Computed values

[MACE-MPA-0 (machine-learned potential)] As1 Bi1 Lu4 Sb2 [P2/m]: volume of the conventional unit cell (Z = 1) = 218.0 Å³
[PET-MAD-S 1.6+D3(BJ) (machine-learned potential)] cubic perovskite RbCdF3: volume of the conventional unit cell (5 atoms) = 84.72 Å³
[SOGGA] Pb2 Zr1 [Cmcm]: volume of the conventional unit cell (Z = 4) = 291.6 Å³, volume per atom = 24.30 Å³
[DFT-HSE06] Na2 P1 Rb1 [Pmmn]: volume of the conventional unit cell = 240.1 Å³, number of atoms in the cell = 8, volume per atom = 30.01 Å³
[r2SCAN+rVV10] Ni2GeO4 [Fd-3m]: volume of the conventional unit cell (Z = 8) = 551.4 Å³
[PET-OMat-S (machine-learned potential)] As1 C1 Cr4 Mn2 [P-3m1]: volume of the conventional unit cell = 90.92 Å³, number of atoms in the cell = 8, volume per atom = 11.37 Å³
[r2SCAN+rVV10] Hf2 K2 S5 [C2/c]: volume of the conventional unit cell (36 atoms) = 929.5 Å³
[PET-OMAD-S (machine-learned potential)] C1 Ge1 Se4 [Cc]: volume of the conventional unit cell = 602.4 Å³, number of atoms in the cell = 24